First-principles data

Crystal; Space group; Case; Functional; Remark; Result
Mg3HgBr8; R-3m, No. 166; -; r²SCAN+rVV10 shifted to the HSE06 gap; -; "photon energy at which the direct absorption coefficient reaches 1 μm⁻¹ 3.45 eV; calculated absorption onset energy minus bandgap 0.60 eV; photon energy at which the direct absorption coefficient reaches 10 μm⁻¹ 4.53 eV; direct-transition absorption coefficient α(589 nm) 0.00 per μm; η_max of an ideal 0.5 μm thick solar cell (direct transitions only) 1.7 %"
HfTaAl; Ima2; on the lattice of HfTaGa; r²SCAN+D3(BJ)-ATM+SOC; -; N(E) within ~0.2 eV of EF 0.423 states/eV per atom
FePt4Zn; P4/mmm, No. 123; ε_biax = -4.5% in the (001) plane, all other strains zero; LDA; -; "N(E) within ~0.2 eV of EF 0.714 states/eV per atom; spin polarization P close to the Fermi level 15.11 %; maximum local spin moment 2.491 Bohr magnetons; orbital magnetic moment of the most magnetic element 0.044 Bohr magnetons; strain energy 118.0 meV atom⁻¹; ⟨σ∥⟩ (tension positive) -34.44 GPa"
YCuZnAl; F-43m, No. 216; -; r2SCAN; -; "Fermi-level DOS projected onto Y 4d orbitals (per eV per Y atom) 0.45; Fermi-level DOS projected onto Cu 3d orbitals (per eV per Cu atom) 0.061; Fermi-level DOS projected onto Zn 3d orbitals (per eV per Zn atom) 0.008; Fermi-level DOS projected onto Al 3p orbitals (per eV per Al atom) 0.23"
Mg2CdZnSe4; R3m, No. 160; -; SevenNet-l3i5 (machine-learned potential); -; "elastic stiffness coefficient c44 14.73 GPa; Hill-averaged Poisson ratio 0.336; polycrystalline longitudinal elastic wave velocity vl 4.062 km s⁻¹; aggregate shear-wave velocity VS 2.020 km s⁻¹; Debye temperature derived from elastic moduli 225.1 K"
Ba4Ti11O26; P1, No. 1; -; r²SCAN shifted to the HSE06 gap; -; "refractive index in the long-wavelength limit 2.11; electronic contribution to the dielectric constant 4.47; RI at 589 nm 2.18; long-wavelength birefringence 0.057; optical birefringence at 589 nm 0.059; Abbe value 25"
Sr2GaAlSe5; Cmc2_1, No. 36; -; r²SCAN+rVV10; -; "distance to the convex hull 67 meV atom⁻¹; cohesive energy of the solid 4.20 eV per atom; ρ_calc 4.91 g/cm3"
Mg2FeRuAs2; C2/m, No. 12; -; r2SCAN; -; worst-axis resistivity scaling figure of merit ρ0 × λ 57.5 ×10⁻¹⁶ Ω m²
Pb2CaS3; P-3m1; -; WC; -; conduction-band effective mass 0.22 m_0
HfTaAlC; P-6m2, No. 187; -; MACE-MPA-0 (machine-learned potential); -; lowest Γ-point phonon frequency excluding acoustic modes (imaginary reported as negative) 53.34 cm^-1
Ag2BeSiSe4; I-4, No. 82; -; r2SCAN; -; static dielectric constant ε0 9.4
Ti4VCo5; P4/mmm, No. 123; -; r2SCAN; -; density of states at the Fermi level 0.51 per eV per atom
CaCu2O2; I4_1/amd, No. 141; -; r2SCAN; without LO-TO splitting; highest-frequency Γ mode without LO–TO splitting 630 cm^-1
BaPdSc2Se4; Cmcm, No. 63; -; HSE06; -; calculated band gap 1.06 eV
MgHfN2; Pnma; at 300 K; r2SCAN; -; "ω at 50% κph accumulation (100 nm grains) 94 cm^-1; ω at 90% κph accumulation (100 nm grains) 201 cm^-1"
NaMg2AlS4; I-42m; +1.2% biaxial strain in the (100) plane; PBEsol; -; atomic volume 22.7 A^3/atom